Computed values

- KTl2AlF6 (Fm-3m): r2SCAN, of the electrons alone, at long wavelengths optical index n 1.650, birefringence δ 0.000
- Li2CaGeO4 (I-42m): r2SCAN, of the electrons alone, at long wavelengths optical index n 1.769, birefringence δ 0.011
- Ta3Li4Na5S12 (I-42m): r2SCAN, of the electrons alone, at long wavelengths optical index n 1.917, birefringence δ 0.017
- BeWO4 (F-43m): r2SCAN, of the electrons alone, at long wavelengths optical index n 1.532, birefringence δ 0.000
- tetragonal AgCsCl2: r2SCAN, of the electrons alone, at long wavelengths optical index n 1.727, birefringence δ 0.033
- TiNa2O3 (C2/m): r2SCAN, of the electrons alone, at long wavelengths optical index n 1.907, birefringence δ 0.373
- beta-NaFeO2-type ZnGeN2: r2SCAN, of the electrons alone, at long wavelengths optical index n 2.350, birefringence δ 0.031; vs measured: ZnGeN2 (Pna21): refractive index 2.46 (film, at 632.8 nm, along c, ellipsometry)
- Ti2LiNa3O6 (P3112): HSE06, of the electrons alone, at long wavelengths optical index n 1.926, birefringence δ 0.286